DFT results

Sn3Zr3N8 [R3, No. 146] by PBEsol → volume of the conventional unit cell (hexagonal axes) 644.4 Å³, number of formula units Z 3